Computed values

[r2SCAN] pyrochlore Tc₂Sm₂O₇, 300 K: frequency at which the normalised accumulated lattice thermal conductivity for 100 nm crystallites reaches 50% = 71 1/cm, frequency at which the normalised accumulated lattice thermal conductivity for 100 nm crystallites reaches 90% = 247 1/cm
[r2SCAN] Al4B6O15 [R3], (11-20) surface, ending in O over Al and, on the other side, ending in O over B: mean E_surf = 1.46 J/m², E − E_VBM of occupied surface states = 1.27 eV, lowest empty surface level below the bottom of the conduction band = 0.87 eV, isotropic part of the mean tensile surface stress = 1.4 N/m
[RPA@r2SCAN] wurtzite beryllium sulfide: formation energy per atom = -1.4 eV/atom [expt.: BeS (F-43m): formation enthalpy = -234 kJ/mol (298 K)]
[r2SCAN] Y₅Si₄ [Pnma], dilute Ca impurity (remark: it replaces Y; with a chemical potential of -0.44 eV for the replaced atom): solution energy relative to the elemental solute = -0.12 eV
[r2SCAN+rVV10] BiTeS [C2/m], (0 0 1) surface plane, top layer Bi, then TeS: γ_surf = 0.3 J/m²
[HSE06] Mg₄Bi₂O₉ [P3̄c1], Li_Mg center, crystallographic site 4d, x/a = 1/3, y/b = 2/3, z/c = 0.31: (0/-) charge transition level above the VBM = 1.00 eV, (0/-) charge transition level below the CBM = 1.85 eV
[PBEsol+DMFT] TcPdO4 [P21/c]: maximum PM-phase persistent d-shell moment = 0.582 μB, largest instantaneous d-shell magnetic moment = 1.806 μB, quasiparticle mass enhancement 1/Z = 1.535
[r2SCAN] WHfAl₆La₄Sr₄O₂₄ [C2/m]: formation energy per atom = -3.4 eV/atom
[r2SCAN shifted to the HSE06 gap] half-Heusler BiNiLu: 589 nm absorption coefficient due to k-conserving transitions = 41 per μm, ideal solar cell efficiency η (thickness L = 0.5 μm, direct absorption) = 1.2 %
[HSE06] MgGaAlO4 [P4122]: formation energy per atom = -2.7 eV/atom
[r2SCAN+rVV10 with HSE06 band edges] Pd(001) on Hf-ended SrHfO3(101) (orthorhombic perovskite structure): barrier height Φ_Bn = 3.24 eV
[r2SCAN] RuGaLi₄O₆ [C2]: E_above_hull = 12 meV/atom, cohesive energy (E_coh) = 4.64 eV/atom, ρ = 4.61 g/cm³